Calculated properties

At the r2SCAN+rVV10 level, amorphous Hf₀.₅₈Al₀.₄₂O₁.₇₉ (remark: a learned potential made the glass) shows a Cahill-Pohl minimum thermal conductivity at 300 K of 1.1 W/(m K), a Cahill-Pohl minimum thermal conductivity at high temperature of 1.2 W/(m K), a longitudinal speed of sound of 5.42 km/s and a transverse speed of sound of 2.80 km/s.

According to PBEsol, Ga₂InAs₃ (space group C222₁, no. 20) has a volume of 24.4 Å³ per atom.

At the r2SCAN level, Au₃Ge₄ (space group C2/m, no. 12) shows a unscreened plasma energy of free electrons of 5.52 eV, a least unscreened plasma energy over polarisations of 5.07 eV, a lowest plasmon of 13.97 eV, a plasmonic quality −ε1/ε2 at 633 nm of 0.60, a sunlight absorbed by an opaque piece of 29 % and a daylight through a 10 nm film of 17 %.

At the r2SCAN level, Ni₄CuCo₃ (space group Cm, no. 8) (-1.5% equibiaxial strain in (001)) shows a calculated band gap of 0.00 eV.

At the r2SCAN+rVV10 with HSE06 band edges level, Cd_Zn in ZnCd₃Te₄ (space group P4̄3m, no. 215) (at the defect's most favorable μ limit) shows a formation energy with Fermi level in mid gap of -0.04 eV.

At the r2SCAN level, IrYBa₃O₆ (space group R3̄c, no. 167) (evaluated at temperature T = 300 K) shows a median free path (heat carriers) of 30 nm, a median speed (heat carriers) of 2.5 km/s and a median lifetime (heat carriers) of 12 ps.

At the HSE06 level, Pd₂TlSe₃ (0001) (space group P3̄m1, no. 164) (outermost layer Tl, subsurface 3 Se, from the bulk band edges) shows a surface ionization energy of 4.76 eV.

According to r2SCAN, CaZn2N2 (space group P-3m1) has a bulk modulus of 135 GPa.

At the r2SCAN+U level, 6H-Ru₂NiBa₃O₉ (evaluated at temperature T = 600 K) shows a frequency below which heat is carried (50%) of 59 cm-1 and a frequency below which heat is carried (90%) of 200 cm-1.

According to MACE-MPA-0 (machine-learned potential), PtNi3Ge2Si2 (space group Pm) has a bulk modulus of 147 GPa.

According to strained cells' stresses (r2SCAN), AlGa₃In₈As₁₂ (space group I4̄, no. 82) (temperature: 300, bands: hse06, carriers: electrons, doping: 19) has a longitudinal modulus, as AMSET was given it of 107 GPa.

At the r2SCAN+U level, FeNbF6 (space group P-1) shows a Curie temperature of 52 K, a mean field temperature of 80 K, a Curie Weiss temperature of -41 K, a magnon bandwidth of 43 meV, a spin wave stiffness of 55 meV Å² and an exchange stiffness of 0.58 pJ/m.